Cd4As2S (space group P3m1, No. 156)
functional: SevenNet-0 (machine-learned potential)
conventional cell volume (7 atoms): 214.7 Å³
volume per atom: 30.68 Å³